Simulation summary

Compound, Symmetry, Case, Method, ρλ product along [001] [10⁻¹⁶ Ω m²]
LaZnSi, P4/nmm, on the lattice of LaZnAl, r²SCAN, 31.35
As2 La1 Ru2, #139, -, r²SCAN, 9.214
Au1 Ta1, #123, (3+3) SL, GGA-PBEsol, 22.70
Cu3 Pd1 Pt2, #123, -, r²SCAN, 11.18
HfBC, P63/mmc, -, r²SCAN, 6.344
P2 Pd2 Ta1, #164, -, r²SCAN, 10.68
Ga1 Pt2 Sr1 Zn1, #119, -, GGA-PBEsol, 14.57
LuGa2Ge2, I4/mmm, on the lattice of LaGa2Ge2, GGA-PBEsol, 22.54